[HSE03] Y2PF3 in Cmmm, neutral F vacancy (site 1 of 2), 24-atom cell (remark: doubtful: a missing or small moment may come from starting with too little spin, or none): net spin magnetisation per cell = 0.000 μB, largest atomic spin magnetic moment = 0.000 μB
[r²SCAN] Cs2MgPdBr6 in Fm-3m: crystallographic density Dx = 4.68 g/cm^3, energy relative to competing phases = 74 meV per atom, cohesion energy = 2.94 eV atom⁻¹